crystal  symmetry  system  theory  calculated Eg [eV]
ordered Mg₀.₅Cd₀.₅S  P3m1, #156  -3% uniaxial strain along [1-100], other dimensions held  optB86b-vdW  1.91